Calculated properties

| crystal | symmetry | method | result |
|---|---|---|---|
| Rh3Sn | Pm-3m | GGA-PBEsol | conventional cell volume 59.95 Å³; number of atoms in the cell 4 |
| YHfCoNi | Pmc21 | GGA-PBEsol | cell volume 136.0 Å³; number of atoms in the cell 8 |
| Na₂RbTeH | P4/mmm, #123 | DFT-LDA | volume of the unit cell (Z = 1) 124.1 Å³ |
| HgSnF6 | R-3 | SCAN+rVV10 | cell volume (hexagonal axes, Z = 3) 347.9 Å³; volume per atom 14.49 Å³ |